{"formula": "ZrS2IBr", "sg": "P-1, triclinic", "xc": "r2SCAN+rVV10", "Bader volume averaged over Zr sites [Å³]": 12.8, "Bader volume averaged over S sites [Å³]": 26.1, "Bader volume averaged over I sites [Å³]": 43.2, "Bader volume averaged over Br sites [Å³]": 33.6}